Computed values

Within r²SCAN, Cs3 Rb3 Se5 Te1 in #157 ((1,1) superlattice) is found to have a volume of 44 Å³ per atom.
Cu2 Mo3 O12 Rb2 in #15 was studied in r²SCAN+U, where its shortest Mo–O distance equals 1.71 Å, its shortest Cu–O distance equals 1.91 Å and its shortest Rb–O distance equals 2.83 Å.